Simulation summary

crystal, space group, method, remark, index of refraction at 193 nm
Pd5Sn, #65, PBEsol, doubtful: two programs disagree under PBEsol, 1.333